Calculated properties

## YGe2 (Cmcm)
linear response in PBEsol results
dimensionless e-ph coupling constant: 0.61

## Pb5AgNa (P4/mmm)
linear response in PBEsol results
dimensionless e-ph coupling constant: 0.57

## IrScLiGe (F-43m)
linear response in PBEsol results
dimensionless e-ph coupling constant: 0.60

## Pd2YCa (Fm-3m)
linear response in PBEsol results
dimensionless e-ph coupling constant: 0.23

## ZnZr3 (P4/mmm)
linear response in PBEsol results
dimensionless e-ph coupling constant: 0.79

## IrTcB4 (Pmm2)
linear response in r²SCAN results
dimensionless e-ph coupling constant: 0.65

## Ir3DyB2 (P6/mmm)
linear response in r²SCAN results
dimensionless e-ph coupling constant: 1.00

## CrB-type calcium monosilicide
linear response in PBEsol results
dimensionless e-ph coupling constant: 0.25

## ThYLa6 (Fm-3m)
linear response in PBEsol results
dimensionless e-ph coupling constant: 1.65

## MoHf2B2 (Cmmm)
linear response in PBEsol results
dimensionless e-ph coupling constant: 0.41

## Pt7Ag (Fm-3m)
linear response in PBEsol results
dimensionless e-ph coupling constant: 0.40

## SrN2 (I4/mmm)
linear response in PBEsol results
dimensionless e-ph coupling constant: 0.31

## fluorite-type Sn2Pt
linear response in PBEsol results
dimensionless e-ph coupling constant: 0.35

## CeRhIn (P-62m)
linear response in PBEsol results
dimensionless e-ph coupling constant: 0.34

## CuPtSi (Pnma)
linear response in r²SCAN results
dimensionless e-ph coupling constant: 0.46

## B2 PdSc
linear response in PBEsol results
dimensionless e-ph coupling constant: 0.38